cubic SnCu6Y12 (Im-3) was studied in r²SCAN, where its imaginary dielectric function ε_2 (interband only) at 3 eV equals 8.6 and its imaginary dielectric function ε_2 (interband only) at 5 eV equals 5.6.
ZrPTe (Immm) was studied in r²SCAN, where its imaginary dielectric function ε_2 (interband only) at 0.5 eV equals 24, its imaginary dielectric function ε_2 (interband only) at 0.75 eV equals 16, its imaginary dielectric function ε_2 (interband only) at 1 eV equals 16, its imaginary dielectric function ε_2 (interband only) at 1.25 eV equals 14, its imaginary dielectric function ε_2 (interband only) at 1.5 eV equals 10 and its imaginary dielectric function ε_2 (interband only) at 2 eV equals 11.
tetragonal Sn2AuMgSr (I-4m2) was studied in r²SCAN, where its imaginary dielectric function ε_2 (interband only) at 3 eV equals 13 and its imaginary dielectric function ε_2 (interband only) at 5 eV equals 5.6.
rhombohedral Sn4PtPd2 (R-3m) was studied in r²SCAN, where its imaginary dielectric function ε_2 (interband only) at 0.5 eV equals 34, its imaginary dielectric function ε_2 (interband only) at 0.75 eV equals 28, its imaginary dielectric function ε_2 (interband only) at 1 eV equals 37, its imaginary dielectric function ε_2 (interband only) at 1.25 eV equals 28, its imaginary dielectric function ε_2 (interband only) at 1.5 eV equals 20 and its imaginary dielectric function ε_2 (interband only) at 2 eV equals 20.
Li8BaAg4 (I4/mmm) was studied in r²SCAN, where its imaginary dielectric function ε_2 (interband only) at 0.5 eV equals 93, its imaginary dielectric function ε_2 (interband only) at 0.75 eV equals 69, its imaginary dielectric function ε_2 (interband only) at 1 eV equals 38, its imaginary dielectric function ε_2 (interband only) at 1.25 eV equals 19, its imaginary dielectric function ε_2 (interband only) at 1.5 eV equals 10 and its imaginary dielectric function ε_2 (interband only) at 2 eV equals 4.6.
Within r²SCAN, monoclinic PtCa2Ge3 (Cm) is found to have an imaginary dielectric function ε_2 (interband only) at 3 eV of 15 and an imaginary dielectric function ε_2 (interband only) at 5 eV of 7.8.
orthorhombic GaIrMg (I2_12_12_1) was studied in r²SCAN, where its imaginary dielectric function ε_2 (interband only) at 3 eV equals 8.8 and its imaginary dielectric function ε_2 (interband only) at 5 eV equals 8.9.
Within r²SCAN, tetragonal Ni4DyAs2 (P4_2/mnm) is found to have an imaginary dielectric function ε_2 (interband only) at 3 eV of 9.6 and an imaginary dielectric function ε_2 (interband only) at 5 eV of 8.8.